Calculated properties

Q: What does MACE-MPA-0 (machine-learned potential) give for cubic Gd₃GaO (Pm3̄m, cubic) (-3.6% uniaxial deformation along [001]) (remark: not the ground state)?
A: The lowest optical phonon at the zone centre (negative if imaginary) is 75.56 cm⁻¹.

Task: estimate the r2SCAN+rVV10 shifted to the HSE06 gap result for FrNpSe2 (P63/mmc).
Answer: calculated onset above band gap 0.15 eV, direct absorption at 589 nm 11 per μm and efficiency of an ideal solar cell 0.5 μm thick by direct absorption 26.1 %

Q: What does r2SCAN+rVV10 give for trigonal ordered W₀.₂₅Mo₀.₇₅SeS (P3m1, trigonal)?
A: The elastic constant (C11) is 214 GPa, the elastic constant (C12) is 52.0 GPa, the elastic constant (C13) is 10.8 GPa, the elastic constant (C33) is 48.8 GPa, the elastic constant (C44) is 15.6 GPa and the elastic constant (C14) is 0.0 GPa.

Q: What does r2SCAN+rVV10 give for tetragonal Mg₂SiSe₄ (I4̄2m, tetragonal)?
A: The rms displacement along one axis at 298 K (Mg) is 0.132 Å, the rms displacement along one axis at 298 K (Si) is 0.110 Å and the rms displacement along one axis at 298 K (Se) is 0.125 Å.

Q: What does SevenNet-0 (machine-learned potential) give for orthorhombic TiSi₂C₃ (Imm2, orthorhombic)?
A: The lowest optical phonon at the zone centre (negative if imaginary) is 194.9 cm⁻¹.

Task: estimate the HSE06 result for a nearest-neighbor Mg(Hf)–W(Hf) pair in ordered Hf₀.₅Zr₀.₅O₂ (Pc, monoclinic) (ordered alloy structure).
Answer: transition level above valence band (-2/-3) 4.93 eV and transition level below conduction band (-2/-3) 0.65 eV

Task: estimate the r2SCAN+U+rVV10 result for orthorhombic KMnIn₂Cl₅ (Cmc2₁, orthorhombic).
Answer: field gradient Vzz (K) 1.27 ×10²¹ V/m², field gradient's asymmetry (K) 0.91, quadrupole coupling size (K) 1.86 MHz, highest NQR line (K) 1.05 MHz, field gradient Vzz (Mn) -2.09 ×10²¹ V/m² and field gradient's asymmetry (Mn) 0.89

Q: What does HSE06 give for huntite-type gadolinium iron borate?
A: The calculated band gap is 3.8 eV.

Q: What does r2SCAN give for the (110) surface of MoPt2-type VPt2 (Immm)?
A: The work function is 5.0 eV.

Task: estimate the HSE06 result for triclinic La₁₂SnGe₄S₂₈ (P1, triclinic).
Answer: calculated band gap with spin-orbit coupling 2.36 eV

Q: What does r2SCAN give for tetragonal Ru₂CrAl (P4/mmm, tetragonal)?
A: The log moment slope with log volume is 2.67 and the hydrostatic bulk modulus is 234 GPa.

Task: estimate the r2SCAN result for monoclinic ordered Sc₃AsTe₁.₅S₀.₅ (C2/m, monoclinic).
Answer: field gradient Vzz (As) 0.64 ×10²¹ V/m², field gradient's asymmetry (As) 0.62, quadrupole coupling size (As) 4.84 MHz, highest NQR line (As) 2.57 MHz, field gradient Vzz (S) 1.06 ×10²¹ V/m² and field gradient's asymmetry (S) 0.42

Task: estimate the PET-OMat-S (machine-learned potential) result for trigonal Nb₂W₂RuC₅ (P3m1, trigonal).
Answer: bulk modulus 312 GPa

Q: What does r2SCAN give for Pd6PtIn (C2/m)?
A: The shear modulus is 51 GPa and the Young's modulus is 141 GPa.

Task: estimate the r2SCAN result for cubic ScMgZnGa (F4̄3m, cubic).
Answer: absorption of a small sphere in water (400 to 700 nm) 12 μm²/μm³ and absorption of a small sphere in water (700 to 1350 nm) 6.5 μm²/μm³

Task: estimate the r2SCAN+D4 result for hexagonal ordered Ga₀.₅Al₀.₅Te₀.₅Se₀.₅ (P6₃mc, hexagonal).
Answer: bulk modulus 26 GPa

Q: What does r2SCAN give for tetragonal LaZrIn₂ (P4/mmm, tetragonal)?
A: The width of hyperbolic range is 0.00 eV and the mean interband ε2 from 800 to 2500 nm is 32.

Task: estimate the HSE06 result for Sn vacancy in Zn2SnSiN4 (Pmn21).
Answer: transition level above valence band (+3/+2) 0.78 eV, transition level below conduction band (+3/+2) 1.77 eV, transition level above valence band (-1/-2) 1.57 eV, transition level below conduction band (-1/-2) 0.98 eV, transition level above valence band (-2/-3) 2.06 eV and transition level below conduction band (-2/-3) 0.50 eV

Q: What does r2SCAN give for tetragonal ordered Ga₀.₈Al₀.₂N (P4̄m2, tetragonal)?
A: The density is 5.57 g/cm³, the energy above competing phases is 11 meV/atom and the cohesive energy is 4.71 eV/atom.

Task: estimate the r2SCAN+rVV10 result for TiSi(110) grown on rhombohedral GeTe(112̄0).
Answer: shortest distance across 2.43 Å and interface dipole -0.619 eV

Q: What does HSE03 give for cubic Ca₃AlO (Pm3̄m, cubic) (-1% uniaxial deformation along [110])?
A: The lowest optical phonon at the zone centre (negative if imaginary) is 151.4 cm⁻¹.

Task: estimate the r2SCAN result for hexagonal Ba₂Mo₃As₃ (P6̄m2, hexagonal).
Answer: states at the Fermi level 0.12 per eV per atom

Q: What does r2SCAN+rVV10 give for tetragonal NaGaTe₂ (I4/mcm, tetragonal)?
A: The formation energy is -0.7 eV per atom.

Task: estimate the MS0 result for the (112̄0) surface of trigonal BaInTeO₆ (P312, trigonal) (8.2 Å thick film) (remark: doubtful: it includes the strain energy of another functional's geometry).
Answer: surface energy 1.0 J/m²